- Cs3LiCu2Br8 [C2/m]: r2SCAN+U+rVV10 total spin moment 0.00 μB per formula unit
- Fe$_{7}$Mn$_{2}$Si$_{3}$ [#63]: r2SCAN total spin moment per formula unit 22.53 μB
- Mn3Ga2Si [Cmmm]: r2SCAN+rVV10 (remark: another spin order may be lower) magnetic moment 7.75 μB/formula unit
- Co$_{7}$Nb [#225]: r2SCAN magnetic moment 9.64 μB per formula unit
- Ga$_{2}$Pd$_{3}$La [#191]: r2SCAN net moment m per formula unit 0.00 Bohr magnetons
- LiTlMg2Zn4S8 [P-42m]: r2SCAN+rVV10 magnetic moment 0.00 μB per formula unit
- LiGeTaO$_{5}$ [#15]: HSE06 net magnetic moment 0.00 μB/formula unit
- SnCdCu$_{2}$O$_{4}$ [#164]: r2SCAN net moment m per formula unit 0.00 Bohr magnetons